{"compound": "amorphous As38Si29Se33", "method": "r²SCAN+rVV10", "remark": "a learned potential made the glass", "ε∞": 7.70, "static dielectric constant ε0": 9.53}